Computed values

Ba<sub>2</sub>CuP<sub>2</sub>O<sub>8</sub> in C2/m, (001) face, film 6.6 angstroms in thickness by HSE06 (remark: not the ground state) => mean distance to the nearest neighbour 1.730 Å, distance between the film's outermost nuclei 4.472 Å, shortest distance between two atoms 1.504 Å
RbTaSCl<sub>4</sub> in C2, +2% (010) biaxial strain, out-of-plane dimension fixed by PBEsol => mean distance to the nearest neighbour 2.463 Å, shortest distance from Cl to its first shell of neighbours 2.362 Å, longest distance from Cl to its first shell of neighbours 2.368 Å
NiSiS<sub>2</sub>Se in C2/m, keeping the PdSiS<sub>2</sub>Se lattice by rev-vdW-DF2 => mean distance to the nearest neighbour 2.205 Å, mean distance from the Ni site to its 4 nearest neighbours 2.285 Å
HfZr<sub>2</sub>O in Cmmm, keeping the HfTi<sub>2</sub>O lattice by r2SCAN => mean distance to the nearest neighbour 2.170 Å, mean distance from the Zr site to its 2 nearest neighbours 2.122 Å
YCu2Zn in Pnma, (100) surface, 6.8 Å film by r2SCAN => mean distance to the nearest neighbour 2.525 Å, distance between the film's outermost nuclei 5.766 Å, shortest distance between two atoms 2.443 Å
RbYS<sub>2</sub> in R-3m, keeping the CsYS<sub>2</sub> lattice by r2SCAN => mean distance to the nearest neighbour 2.964 Å, mean distance from the Rb site to its 6 nearest neighbours 3.456 Å
AuSbSe in C2/m, keeping the AuSbTe lattice by r2SCAN => mean distance to the nearest neighbour 2.650 Å, mean distance from the Se site to its 4 nearest neighbours 2.845 Å
Rh<sub>8</sub>Au in I4/mmm, -3% (001) biaxial strain, out-of-plane dimension fixed by r2SCAN => mean distance to the nearest neighbour 2.597 Å, shortest distance from Au to its first shell of neighbours 2.671 Å, longest distance from Au to its first shell of neighbours 2.710 Å
Ga3Al2N2As3 in R3m, (11-20) surface, 3.7 Å film by PBEsol => mean distance to the nearest neighbour 2.113 Å, distance between the film's outermost nuclei 2.857 Å, shortest distance between two atoms 1.807 Å
TaV<sub>5</sub>Rh<sub>2</sub> in P-4m2, +2% (001) biaxial strain, out-of-plane dimension fixed by r2SCAN => mean distance to the nearest neighbour 2.501 Å, shortest distance from Rh to its first shell of neighbours 2.701 Å, longest distance from Rh to its first shell of neighbours 2.762 Å
CuAl in Pm-3m, +2.4% (001) biaxial strain, out-of-plane dimension fixed by r2SCAN => mean distance to the nearest neighbour 2.602 Å, shortest distance from Cu to its first shell of neighbours 2.602 Å, longest distance from Cu to its first shell of neighbours 2.602 Å
BaNCOI in Pnma, (001) surface, 17.7 Å film by HSE06 => mean distance to the nearest neighbour 1.967 Å, distance between the film's outermost nuclei 15.98 Å, shortest distance between two atoms 1.180 Å
Fe10SnGe in C2/m, on the lattice of Fe10SnPb by r2SCAN => mean distance to the nearest neighbour 2.529 Å, mean distance from the Ge site to its 14 nearest neighbours 2.761 Å
Cu<sub>2</sub>SnSb in Pmc2<sub>1</sub>, keeping the Au<sub>2</sub>SnSb lattice by PBEsol => mean distance to the nearest neighbour 2.704 Å, mean distance from the Cu site to its 8 nearest neighbours 2.829 Å
B11 TiAu in P4/nmm, +3% (110) biaxial strain, out-of-plane dimension fixed by r2SCAN => mean distance to the nearest neighbour 2.735 Å, shortest distance from Ti to its first shell of neighbours 2.735 Å, longest distance from Ti to its first shell of neighbours 3.378 Å